Task: estimate the DFT (r2SCAN) result for Sr2Ge (P63/mmc).
Answer: average Bader volume of Sr 22.6 Å3 and average Bader volume of Ge 51.3 Å3

Q: What does r2SCAN+rVV10 give for ZnRhBa2 (P63/mmc)?
A: The average Bader volume of Ba is 42.4 Å3, the average Bader volume of Rh is 30.4 Å3 and the average Bader volume of Zn is 20.6 Å3.

Task: estimate the DFT (r2SCAN) result for Ga9Ir2Mg3 (Immm).
Answer: average Bader volume of Mg 6.5 Å3, average Bader volume of Ir 23.2 Å3 and average Bader volume of Ga 18.6 Å3

Task: estimate the DFT (r2SCAN) result for CuRhMg (Imma).
Answer: average Bader volume of Mg 6.0 Å3, average Bader volume of Rh 23.6 Å3 and average Bader volume of Cu 14.9 Å3

Task: estimate the DFT (r2SCAN) result for Au3Cu12Pd (P4/mmm).
Answer: average Bader volume of Pd 15.7 Å3, average Bader volume of Cu 11.3 Å3 and average Bader volume of Au 18.0 Å3

Task: estimate the DFT (r2SCAN) result for AuMg3 (P-3c1).
Answer: average Bader volume of Mg 7.8 Å3 and average Bader volume of Au 56.1 Å3

Q: What does DFT (r2SCAN) give for Ga2Y2GeSi (Amm2)?
A: The average Bader volume of Y is 16.0 Å3, the average Bader volume of Ga is 19.5 Å3, the average Bader volume of Ge is 24.9 Å3 and the average Bader volume of Si is 24.3 Å3.

Task: estimate the DFT (r2SCAN) result for Al4Rh5Zr (P4/mmm).
Answer: average Bader volume of Zr 13.4 Å3, average Bader volume of Rh 21.3 Å3 and average Bader volume of Al 5.1 Å3

Task: estimate the DFT (r2SCAN) result for ordered Sr0.75Ca0.25Al2 (P3m1).
Answer: average Bader volume of Sr 19.5 Å3, average Bader volume of Ca 15.2 Å3 and average Bader volume of Al 25.5 Å3

Q: What does r2SCAN+rVV10 give for Na2TlCl5 (Cmcm)?
A: The average Bader volume of Na is 9.6 Å3, the average Bader volume of Tl is 18.1 Å3 and the average Bader volume of Cl is 34.4 Å3.

Task: estimate the DFT (r2SCAN) result for Cr2Th2C3 (C2/m).
Answer: average Bader volume of Th 21.2 Å3, average Bader volume of Cr 11.0 Å3 and average Bader volume of C 13.1 Å3

Task: estimate the DFT (r2SCAN) result for GaPd4MgSc2 (R-3m).
Answer: average Bader volume of Sc 10.2 Å3, average Bader volume of Mg 5.7 Å3, average Bader volume of Pd 22.5 Å3 and average Bader volume of Ga 14.8 Å3

Task: estimate the DFT (r2SCAN) result for Al2Au2Sc (P4/nmm).
Answer: average Bader volume of Sc 13.1 Å3, average Bader volume of Au 32.0 Å3 and average Bader volume of Al 7.8 Å3

Q: What does DFT (r2SCAN) give for Sc3CSe (P21/m)?
A: The average Bader volume of Sc is 14.2 Å3, the average Bader volume of C is 19.7 Å3 and the average Bader volume of Se is 29.3 Å3.

Q: What does DFT (r2SCAN) give for NpAl2 (Fd-3m)?
A: The average Bader volume of Np is 23.5 Å3 and the average Bader volume of Al is 18.6 Å3.

Q: What does r2SCAN+rVV10 give for InAgS2 (P3m1)?
A: The average Bader volume of Ag is 21.9 Å3, the average Bader volume of In is 20.0 Å3 and the average Bader volume of S is 27.9 Å3.